hybrid DFT (HSE06) predicts that TbIrSi3 (I4mm) has an intrinsic carrier density at 300 K of 3.5e+21 per cm³, an intrinsic carrier density at 600 K of 3.5e+21 per cm³ and an intrinsic carrier density at 900 K of 3.5e+21 per cm³.
hybrid DFT (HSE06) predicts that DyIr3B2 (P6/mmm) has an intrinsic carrier density at 300 K of 2.1e+21 per cm³, an intrinsic carrier density at 600 K of 2.2e+21 per cm³ and an intrinsic carrier density at 900 K of 2.3e+21 per cm³.
r²SCAN+SOC predicts that Cu2SiSe3 (Cmc2_1) (remark: The undoped crystal's own electrons and holes change the coefficient by 10 μV/K or more up to 10¹⁸ per cm³ at 900 K, and the second set's often at heavier doping and lower temperature too. Those values hang on the gap, and on giving electrons and holes the same relaxation time. r2SCAN usually makes a gap too narrow. HSE06 gives these bands a gap of 1.68 eV) has an intrinsic carrier density at 600 K of 6.9e+15 per cm³ and an intrinsic carrier density at 900 K of 4.1e+17 per cm³.
r²SCAN+SOC predicts that PrRhC2 (Amm2) (remark: The undoped crystal's own electrons and holes change the coefficient by 10 μV/K or more up to 10²¹ per cm³ at 300 K, up to 10²¹ at 600 K and up to 10²¹ at 900 K, and the second set's often at heavier doping and lower temperature too. Those values, of which some even have their sign reversed, hang on the overlap, and on giving electrons and holes the same relaxation time. r2SCAN can close a real gap) has an intrinsic carrier density at 300 K of 1e+21 per cm³, an intrinsic carrier density at 600 K of 1.1e+21 per cm³ and an intrinsic carrier density at 900 K of 1.2e+21 per cm³.
HSE06+SOC gives HfSeS (P3m1) an intrinsic carrier density at 900 K of 5.3e+16 per cm³.
r²SCAN+SOC predicts that AlB2-type zirconium boride (remark: The undoped crystal's own electrons and holes change the coefficient by 10 μV/K or more up to 10²¹ per cm³ at 300 K, up to 10²¹ at 600 K and up to 10²¹ at 900 K, and the second set's often at heavier doping and lower temperature too. Those values, of which some even have their sign reversed, hang on the overlap, and on giving electrons and holes the same relaxation time. r2SCAN can close a real gap. HSE06 gives these bands no gap) has an intrinsic carrier density at 300 K of 1.3e+21 per cm³, an intrinsic carrier density at 600 K of 1.3e+21 per cm³ and an intrinsic carrier density at 900 K of 1.4e+21 per cm³.
r²SCAN+SOC predicts that ordered Sn0.25Ge0.75Te (Pmn2_1) (remark: The undoped crystal's own electrons and holes change the coefficient by 10 μV/K or more up to 10¹⁸ per cm³ at 600 K and up to 10¹⁹ at 900 K, and the second set's often at heavier doping and lower temperature too. Those values hang on the gap, and on giving electrons and holes the same relaxation time. r2SCAN usually makes a gap too narrow. HSE06 gives these bands a gap of 0.64 eV) has an intrinsic carrier density at 300 K of 9.4e+14 per cm³, an intrinsic carrier density at 600 K of 5.3e+17 per cm³ and an intrinsic carrier density at 900 K of 6.8e+18 per cm³.
HSE06+SOC predicts that ordered Mg0.5Cd0.5Te0.5Se0.5 (R3m) has an intrinsic carrier density at 900 K of 1.4e+15 per cm³.
r²SCAN+SOC gives BiInO2 (P6_3/mmc) (remark: The undoped crystal's own electrons and holes change the coefficient by 10 μV/K or more up to 10²¹ per cm³ at 300 K, up to 10²¹ at 600 K and up to 10²¹ at 900 K, and the second set's often at heavier doping and lower temperature too. Those values, of which some even have their sign reversed, hang on the overlap, and on giving electrons and holes the same relaxation time. r2SCAN can close a real gap) an intrinsic carrier density at 300 K of 5e+21 per cm³, an intrinsic carrier density at 600 K of 5e+21 per cm³ and an intrinsic carrier density at 900 K of 5e+21 per cm³.
HSE06+SOC gives CuAu-I In0.5Al0.5As an intrinsic carrier density at 900 K of 1.8e+15 per cm³.